Computed values

With r2SCAN+rVV10, we obtain for ThCu5Sb3 (space group Cmcm) a total magnetic moment per formula unit of 0.00 μB. With r2SCAN+rVV10, we obtain for orthorhombic VCuRb$_{2}$S$_{4}$ (space group #70) a total magnetic moment per formula unit of 0.00 μB.